First-principles data

r2SCAN gives a dilute solid solution of gallium in YPd2Ge2 (space group I4/mmm) (remark: it replaces Ge; with a chemical potential of -0.35 eV for the replaced atom) a heat of solution ΔH_sol from the pure element of -0.35 eV.
r2SCAN predicts that a dilute solid solution of silicon in L12 scandium trialuminide (remark: it replaces Al; with a chemical potential of -0.33 eV for the replaced atom) has a heat of solution ΔH_sol from the pure element of 0.07 eV.
r2SCAN predicts that a dilute Si solute in W (space group Im-3m) (remark: it replaces W) has a heat of solution ΔH_sol from the pure element of 0.47 eV, an enthalpy of solution at saturation of 0.95 eV, a solute relaxation volume of -3.4 Å³ per solute atom and a maximum binding energy between the solute and a neighbouring vacancy of 0.37 eV.